With DFT-PBE, we obtain for rock-salt YAs (Fm-3m) a cell volume (8 atoms) of 198.6 Å³.

With PET-MAD-S 1.6 (machine-learned potential), we obtain for Al10Sb5PAs4 (P1) a unit cell volume of 515.8 Å³ and a number of atoms in the cell of 20.

With DFT-r2SCAN, we obtain for AlB2-type YB2 a volume of the unit cell of 36.43 Å³ and a number of formula units Z of 1.

Calculations on SrCoTeO2 (P4/mmm) with DFT-PBE yield a volume of the unit cell (Z = 1) of 90.65 Å³ and a volume per atom of 18.13 Å³.

With r²SCAN+rVV10, we obtain for Bi8W7Se12S14 (P3) a unit cell volume (41 atoms) of 1012 Å³.

With DFT-r2SCAN, we obtain for Cu3AuLi16 (I4/m) a unit-cell volume (Z = 2) of 638.2 Å³.

With MACE-MPA-0 (machine-learned potential), we obtain for FeCo3Au3 (Cm) a cell volume V of 202.3 Å³ and a number of formula units Z of 2.

With PBE+D4, we obtain for In2PAs (P-4m2) a unit cell volume (4 atoms) of 108.0 Å³.

With PBE+U, we obtain for Rb4CuVF8 (P4/mmm) a volume of the conventional unit cell (Z = 1) of 249.9 Å³.

Calculations on K7Ca8Bi8CdCl48 (P-3) with DFT-r2SCAN yield a volume of the unit cell (Z = 1) of 2313 Å³.

Calculations on NbTaSnSe6 (P3m1) with r²SCAN+rVV10 yield a unit cell volume of 211.6 Å³ and a number of formula units Z of 1.

With BEEF-vdW, we obtain for Nb3BC3 (Imm2) a volume of the unit cell of 148.8 Å³ and a number of atoms in the cell of 14.

Calculations on Be2SSe (P-4m2) with PET-OMat-S (machine-learned potential) yield a volume of the conventional unit cell of 63.56 Å³ and a number of formula units Z of 1.

Calculations on CaBiF6 (R-3) with DFT-r2SCAN yield a cell volume (hexagonal axes, 24 atoms) of 424.6 Å³ and a volume per atom of 17.69 Å³.

Calculations on Hg2Zn3S4Se (Imm2) with r²SCAN+rVV10 yield a unit-cell volume of 445.0 Å³ and a number of formula units Z of 2.

Calculations on HgSc2Se4 (Fd-3m) with DFT-r2SCAN yield a conventional cell volume (Z = 8) of 1443 Å³.

Calculations on La2MgGaN (P4/mmm) with DFT-r2SCAN yield a unit cell volume of 113.8 Å³ and a number of formula units Z of 1.

Calculations on Nb3MoRu2 (P4/mmm) with DFT-r2SCAN yield a unit cell volume (6 atoms) of 96.56 Å³.

Calculations on WPbO4 (P213) with PET-OMat-S (machine-learned potential) yield a cell volume V of 446.3 Å³, a number of atoms in the cell of 24 and a volume per atom of 18.60 Å³.

With MEAM (force field), we obtain for NiPt (P-6m2) a volume of the unit cell (2 atoms) of 26.45 Å³.

With r²SCAN+rVV10, we obtain for CaCdSb2 (P4/nmm) a unit-cell volume (8 atoms) of 217.0 Å³.

With DFT-r2SCAN, we obtain for MnTi2O4 (Pnnm) a unit cell volume of 626.1 Å³, a number of formula units Z of 8 and a volume per atom of 11.18 Å³.

Calculations on MgGeP2O8 (C2/m) with r²SCAN+rVV10 yield a unit cell volume of 247.0 Å³, a number of formula units Z of 2 and a volume per atom of 10.29 Å³.

Calculations on Ti6GaAs2 (P-62m) with DFT-HSE06 yield a cell volume (Z = 1) of 143.7 Å³ and a volume per atom of 15.97 Å³.